Q: What does r2SCAN give for the (001) surface plane of orthorhombic Rh2Sn (Pnma) (top layer Rh, then Sn)?
A: The mean in-plane tensile surface stress is 4.0 N/m.

Q: What does r²SCAN+rVV10 give for 1L-MoS2 on a HfTe2 electrode?
A: The energy per unit area to separate the interface into unrelaxed slabs is 0.264 J/m², the sheet-to-surface distance is 3.509 Å, the work function Φ of the contact is 4.888 eV and the vacuum-level shift ΔE_vac upon sheet adsorption is 0.040 eV.

Task: estimate the PBEsol+DMFT result for Ag substituting for Co in Co2FeAl (Fm-3m) (25% Ag).
Answer: largest long-lived d-shell local moment in the paramagnetic state 2.520 μB and largest instantaneous d-electron local moment 2.728 μB

Task: estimate the r2SCAN result for orthorhombic Ta3CAs (Cmcm).
Answer: average Bader volume per Ta atom 14.2 Å^3, average Bader volume per C atom 11.2 Å^3 and average Bader volume per As atom 19.6 Å^3

Task: estimate the r²SCAN+rVV10 result for the TlBiS2(0001) (R-3m)/ZrS2(0001) (P-3m1) interface.
Answer: W_sep 0.196 J/m², shortest nearest-neighbor distance across the interface 3.22 Å and interface dipole barrier -0.855 eV

Task: estimate the r²SCAN+rVV10 result for KGdGeS4 (P21) (at 300 K).
Answer: median group velocity v_g of the heat carriers in the most thermally resistive direction 1.1 km/s and median lifetime of the phonons responsible for heat conduction along the hardest heat-flow direction 12 ps

Task: estimate the r2SCAN result for monoclinic Ag7TeSe3 (Cm).
Answer: product of resistivity and electron mean free path along the least favourable axis 33.0 ×10⁻¹⁶ Ω m²

Task: estimate the r²SCAN + spin-orbit coupling result for tetragonal Ag2ZnO2 (P4_32_12).
Answer: SOC-corrected r2SCAN band gap 0.51 eV